Simulation summary

At the r²SCAN level, monoclinic Y2Fe14Ga3C2 (C2/m, no. 12) shows a magnetization of 1.44 T and a spin polarization at the Fermi level of -3 %.
At the r²SCAN level, tetragonal MoMnPt6 (P4/mmm, no. 123) shows a magnetization of 0.55 T and a spin polarization at the Fermi level of 24 %.
At the r²SCAN level, cubic Li3Cu4F12 (Im-3, no. 204) shows a magnetization of 0.29 T and a spin polarization at the Fermi level of -100 %.
According to r²SCAN, monoclinic Co5Pt7 (Cm, no. 8) has a magnetization of 0.89 T and a spin polarization at the Fermi level of -42 %.
According to r²SCAN, cubic KNp4O12 (Im-3m, no. 229) has a magnetization of 0.041 T.
At the r²SCAN level, rhombohedral LiBa5Nb4O15 (R-3m, no. 166) shows a magnetization of 0.033 T and a spin polarization at the Fermi level of 66 %.
At the r²SCAN level, monoclinic Y5Pt2O12 (C2/m, no. 12) shows a magnetization of 0.046 T and a spin polarization at the Fermi level of -91 %.
At the r²SCAN level, rhombohedral Fe3Rh3Si2 (R3m, no. 160) shows a magnetization of 1.24 T and a spin polarization at the Fermi level of -35 %.
At the r²SCAN level, La3Ag4Zn4 (Immm) shows a magnetization of 0.022 T and a spin polarization at the Fermi level of -3 %.
According to r²SCAN+U, monoclinic AgNiTc2O8 (C2/m, no. 12) has a magnetization of 0.067 T and a spin polarization at the Fermi level of -100 %.
At the r²SCAN+rVV10 level, tetragonal K4MnS4 (P4_2/nmc, no. 137) shows a magnetization of 0.14 T and a spin polarization at the Fermi level of 100 %.
At the r²SCAN level, PbIr2O6 (P-31m) shows a magnetization of 0.19 T and a spin polarization at the Fermi level of 67 %.
According to r²SCAN, KCeCu2P2 (P-3m1) has a magnetization of 0.092 T and a spin polarization at the Fermi level of 69 %.
According to r²SCAN, tetragonal Zr6CoRh (I4/mmm, no. 139) has a magnetization of 0.098 T and a spin polarization at the Fermi level of -17 %.
According to r²SCAN, monoclinic NaAgUS3 (P2_1/m, no. 11) has a magnetization of 0.16 T.
At the r²SCAN+U+rVV10 level, cubic (NH4)2CrCl6 (Fm-3m, no. 225) shows a magnetization of 0.10 T.